First-principles data

| Compound | Space group | Functional | Result |
|---|---|---|---|
| Ca3SeSi3 | Cmmm | r²SCAN | conventional cell volume (14 atoms) 442.3 Å³ |
| NiIrWMo | Fmmm | optPBE-vdW | conventional cell volume (Z = 8) 461.1 Å³ |
| monoclinic GeP | C2/m | optB86b-vdW | conventional cell volume 499.2 Å³; number of atoms in the cell 24; volume per atom 20.80 Å³ |
| ilmenite-type TaLiO₃ | R3̄ | GGA-PBE | conventional cell volume (hexagonal axes) 345.4 Å³; number of atoms in the cell 30 |
| PdK₂O₂ | Cmc2₁ | GGA-PBEsol | conventional cell volume 325.6 Å³; number of atoms in the cell 20; volume per atom 16.28 Å³ |
| TiWTaN₃ | P6̄2c | GGA-PBEsol | conventional cell volume (Z = 2) 126.2 Å³ |
| Al₂CO | I4̄2d | MACE-MPA-0 (machine-learned potential) | conventional cell volume 183.6 Å³; number of atoms in the cell 16; volume per atom 11.48 Å³ |
| orthorhombic MgSiN2 | Pna21 | r2SCAN+rVV10 | conventional cell volume (16 atoms) 169.0 Å³ |